According to DFT-r2SCAN, the (110) surface of IrPO4 (Cmcm) has a surface energy of 1.70 J/m². At the DFT-r2SCAN level, EuPt2Si2 (I4/mmm, #139) shows an absorption of a small sphere in water (400 to 700 nm) of 28 μm²/μm³ and an absorption of a small sphere in water (700 to 1350 nm) of 5.4 μm²/μm³. According to r2SCAN+rVV10, PbThF6 (P2/c) has a volume of 15.6 Å³ per atom. According to DFT-r2SCAN, Li2PuAsN (I4/mcm) has a cohesive energy of 3.87 eV/atom, a density of 7.37 g/cm³ and a formation energy with spin-orbit coupling of -1.072 eV/atom. According to r2SCAN+rVV10, BaLaAgTe2Se (Cmcm, #63) (T = 300 K) has a lattice thermal conductivity within one 100 nm grain (a) of 1.6 W/(m K), a lattice thermal conductivity within one 100 nm grain (b) of 0.91 W/(m K) and a lattice thermal conductivity within one 100 nm grain (c) of 1.2 W/(m K). According to r2SCAN+rVV10, the (110) surface of rock-salt LaS (Fm-3m) (ending in LaS over LaS) has an outer atoms move out from slab middle (La) of -0.18 Å and an outer atoms move out from slab middle (S) of 0.04 Å. According to DFT-r2SCAN, AgGaAl5 (P4/mmm) has an interband ε2 (3 eV) of 9.7 and an interband ε2 (5 eV) of 1.9. According to DFT-r2SCAN, HfNbAu6 (C2/m, #12) has a permittivity at 633 nm (ε1) of 0.04 and a permittivity at 633 nm (ε2) of 17.